First-principles data

Crystal & Symmetry & System & Functional & Remark & Result & lab value \\
\hline
tetragonal NaAgS & P4/nmm & - & r2SCAN & - & volume 19.6 Å³/atom & - \\
tetragonal LaFe$_{4}$Ga$_{8}$ & I4/mmm & - & r2SCAN & - & elastic constant (C11) 189 GPa; elastic constant (C12) 66.9 GPa; elastic constant (C13) 42.8 GPa; elastic constant (C33) 205 GPa; elastic constant (C44) 52.4 GPa; elastic constant (C66) 52.3 GPa & - \\
Li3CuI4 & I-42m & - & HSE06 & - & calculated band gap 4.41 eV & - \\
tetragonal LaAg$_{2}$Al$_{2}$ & I4/mmm & - & r2SCAN & - & calculated band gap 0.00 eV & - \\
rhombohedral KLi$_{4}$NBr$_{2}$ & R-3m & - & LDA & - & mean electron effective mass 0.35 m_e & - \\
trigonal Sc$_{6}$Sn$_{2}$S & P-3m1 & - & BEEF-vdW & - & density of states within about 0.2 eV of the Fermi level 1.127 states/eV per atom & - \\
trigonal BaRu$_{2}$O$_{6}$ & P-31m & - & r2SCAN shifted to the HSE06 gap & - & refractive index at 589 nm (across c) 3.11; refractive index at 589 nm (along c) 2.38 & - \\
trigonal BaSrFe$_{4}$O$_{8}$ & P-31m & - & r2SCAN+U & - & bulk over shear modulus 2.73; longitudinal sound speed 5.55 km/s; transverse sound speed 2.75 km/s; mean sound speed 3.09 km/s; Debye temperature 374 K; minimum lattice thermal conductivity 1.0 W/(m K) & - \\
orthorhombic SrRhCd & Pnma & - & r2SCAN & - & bulk modulus 62 GPa & - \\
TaCo2Al5 & I4/mmm & - & PBEsol+DMFT & - & largest lasting moment of a d shell in the paramagnet 0.097 μB; largest instantaneous moment of a d shell 1.301 μB; mass enhancement of the quasiparticles 1.285 & - \\
rhombohedral Zr$_{8}$C$_{3}$ON$_{3}$ & R-3m & - & r2SCAN & - & formation energy -1.56 eV/atom & - \\
orthorhombic La$_{4}$NiO$_{8}$ & Cmmm & - & r2SCAN+U & - & energy above hull 81 meV/atom; density 6.87 g/cm³ & - \\
tetragonal MgNi$_{2}$Ga$_{2}$ & P4/mbm & - & r2SCAN & - & states at the Fermi level per eV per atom of its element (Ni 3d) 0.37; states at the Fermi level per eV per atom of its element (Ga 4s) 0.051; states at the Fermi level per eV per atom of its element (Ga 4p) 0.22 & - \\
tetragonal LaCdSbO & P4/nmm & at 300 K & r2SCAN & - & frequency below which heat is carried in 100 nm grains (50%) 58 cm-1; frequency below which heat is carried in 100 nm grains (90%) 294 cm-1 & - \\
rhombohedral Pb$_{3}$MgS$_{4}$ & R-3m & - & PET-MAD-S 1.6 (machine-learned potential) & - & lowest optical phonon at the zone centre (negative if imaginary) 37.61 cm⁻¹ & - \\
rhombohedral sodium nitrate (0001) deposited on silica (101) [P4$_{1}$2$_{1}$2] & - & - & r2SCAN+rVV10 & - & shortest distance across 1.70 Å; interface dipole -2.04 eV & - \\
hexagonal SrIn$_{3}$ & P6$_{3}$/mmc & - & r2SCAN & - & mean Bader basin volume (Sr) 20.9 Å³; mean Bader basin volume (In) 31.6 Å³ & - \\
trigonal BaMnAsO$_{6}$ & P312 & - & r2SCAN & - & mean spins with what they induce (Mn) 1.99 μB & - \\
chalcopyrite ZnSiAs$_{2}$ & I-42d & at 1 GPa & PBEsol+D3(BJ) & - & calculated smallest direct gap 1.048 eV & ZnSiAs2 (chalcopyrite, I-42d) at ambient pressure: smallest direct gap 2.12 eV (300 K, A transition, pseudodirect material) \\
triclinic Ni$_{2}$Nb$_{4}$S$_{8}$TeSe$_{3}$ & P1 & - & PET-OMat-S (machine-learned potential) & doubtful: it includes the strain energy of another functional's geometry & formation energy -0.74 eV/atom & - \\
triclinic AgBi$_{3}$O$_{2}$(PO$_{4}$)$_{2}$ & P1 & conduction-band electrons & HSE06 with spin–orbit coupling & - & highest power factor over relaxation time (300 K) 7.0 ×10¹⁰ W/(m K² s); highest power factor over relaxation time (600 K) 15 ×10¹⁰ W/(m K² s); highest power factor over relaxation time (900 K) 21 ×10¹⁰ W/(m K² s) & - \\
rhombohedral SrPuBr$_{4}$ & R-3m & - & r2SCAN+rVV10 & - & energy above hull 20 meV/atom; cohesive energy 4.03 eV/atom; density 5.58 g/cm³; formation energy with spin-orbit coupling -2.033 eV/atom & - \\
NiZr2N2 & I4/mmm & - & r2SCAN & - & shear modulus 139 GPa; Young's modulus 349 GPa; Poisson ratio 0.26; density 7.41 g/cm³; hydrostatic bulk modulus 240 GPa; universal anisotropy index 0.26 & - \\
trigonal GaAl$_{5}$N$_{6}$ & P3m1 & -3% uniaxial strain along [0001] & PBEsol & - & energy relative to the unstrained cell 12.42 meV/atom; uniaxial stress, positive in tension -12.29 GPa & - \\